Computed values

crystal, symmetry, theory, result
Sm2PaPO4, No. 166, DFT (r2SCAN), density 8.06 g/cm³
ScCuBe4, No. 65, DFT (r2SCAN), density 3.65 g/cm³; energy above competing phases -3 meV/atom; cohesive energy 4.07 eV/atom; states at Fermi level 0.34 per eV per atom